First-principles data

DFT-r2SCAN predicts that trigonal cesium sodium sulfide (Cs2Na12S7) in P-3, no. 147 has an energy separation between the two highest valence bands of 0.35 eV. DFT-r2SCAN gives KLiPbO3 in P21/m an energy separation between the two highest valence bands of 0.04 eV. DFT-r2SCAN predicts that orthorhombic Ga3In2P3S3 in Pmm2, no. 25 has an energy separation between the two highest valence bands of 0.47 eV. r2SCAN+rVV10 gives triclinic C30H16N4 in P-1, no. 2 an energy separation between the two highest valence bands of 0.50 eV. DFT-r2SCAN gives trigonal calcium tin tungsten oxide (CaSnWO6) in P-31c, no. 163 an energy separation between the two highest valence bands of 0.00 eV. DFT-r2SCAN predicts that tetragonal magnesium cadmium sulfide (MgCdS2) in P4/mmm, no. 123 has an energy separation between the two highest valence bands of 0.01 eV. DFT-r2SCAN gives B2AsP in P-4m2 an energy separation between the two highest valence bands of 0.00 eV. r2SCAN+rVV10 predicts that orthorhombic mercury thallium fluoride (Hg2TlF) in Pmmn, no. 59 has an energy separation between the two highest valence bands of 1.29 eV. r2SCAN+rVV10 predicts that triclinic C4H10ClNO in P-1, no. 2 has an energy separation between the two highest valence bands of 0.03 eV. DFT-r2SCAN predicts that Sr2IrNbO6 in C2/m has an energy separation between the two highest valence bands of 0.01 eV. r2SCAN+rVV10 predicts that rhombohedral sodium lutetium telluride (NaLuTe2) in R-3m, no. 166 has an energy separation between the two highest valence bands of 0.00 eV. r2SCAN+rVV10 gives TlTaSe3 in Pnma an energy separation between the two highest valence bands of 0.00 eV. r2SCAN+rVV10 gives rhombohedral K3SbSeS3 in R3c, no. 161 an energy separation between the two highest valence bands of 0.00 eV. DFT-r2SCAN gives monoclinic NbLi2O2N in C2/c, no. 15 an energy separation between the two highest valence bands of 0.45 eV. DFT-r2SCAN predicts that BaZn2O3 in Immm has an energy separation between the two highest valence bands of 0.26 eV. r2SCAN+rVV10 predicts that monoclinic C13H14ClN in P21, no. 4 has an energy separation between the two highest valence bands of 0.06 eV. DFT-r2SCAN predicts that triclinic Ho2(C2O4)(HPO3)2·4H2O in P-1, no. 2 has an energy separation between the two highest valence bands of 0.04 eV. DFT-r2SCAN gives cubic strontium calcium fluoride (SrCa3F8) in Pm-3m, no. 221 an energy separation between the two highest valence bands of 0.00 eV. r2SCAN+rVV10 predicts that trigonal potassium dysprosium magnesium bromide (KDyMgBr6) in P-31c, no. 163 has an energy separation between the two highest valence bands of 0.00 eV. r2SCAN+rVV10 predicts that triclinic cesium gallium selenide (Cs4Ga2Se5) in P-1, no. 2 has an energy separation between the two highest valence bands of 0.00 eV. r2SCAN+rVV10 gives monoclinic C14H13PS in P21, no. 4 an energy separation between the two highest valence bands of 0.00 eV. DFT-r2SCAN predicts that monoclinic Ac2CN2S2 in C2/m, no. 12 has an energy separation between the two highest valence bands of 0.28 eV. DFT-r2SCAN gives monoclinic BiAlP2O8 in C2/m, no. 12 an energy separation between the two highest valence bands of 0.01 eV. r2SCAN+rVV10 gives orthorhombic H3OCdCl3 in Pnma, no. 62 an energy separation between the two highest valence bands of 0.00 eV.